First-principles data

## Ti8CoAl2 (space group Immm)
r2SCAN results
volume of the conventional unit cell (Z = 2): 360.6 Å³
volume per atom: 16.39 Å³

## Re3ON (space group P63mc)
r2SCAN results
volume of the conventional unit cell (10 atoms): 130.6 Å³

## WO3 (space group Pm-3m)
PBEsol results
volume of the unit cell (4 atoms): 54.92 Å³
volume per atom: 13.73 Å³

## cadmoselite (CdSe)
LDA results
unit cell volume (Z = 2): 111.1 Å³